First-principles data

EAM (force field) run on Al₅W₂Ti [P4/mmm], +0.5% uniaxial strain along [110] finished: atomic volume = 17.1 A^3/atom
r2SCAN+rVV10 run on GaCs₆As₃ [P2₁/m] finished: atomic volume = 37.4 A^3/atom